Computed values

Compound & Symmetry & Theory & Energy of adsorption of CO from the Heyd–Scuseria–Ernzerhof (HSE06) functional [eV] \\
\hline
Ho1 K1 Se2(10$\bar{1}$4) & R$\bar{3}$m & the study of adsorption in HSE06 (starting from r2SCAN+rVV10's structures) & -0.40 \\
Ba2 Ca1 Mo1 O6(100) & Fm$\bar{3}$m & the study of adsorption in HSE06 (starting from r2SCAN's structures) & -0.22 \\
Sn2 Te3(0001) & R$\bar{3}$m & the study of adsorption in HSE06 (starting from r2SCAN+rVV10's structures) & 0.00 \\